Simulation summary

formula	symmetry	method	cell volume V [Å³]	number of atoms in the cell
HfV$_{2}$O$_{6}$	Pbcn, no. 60	DFT-HSE06	365.4	36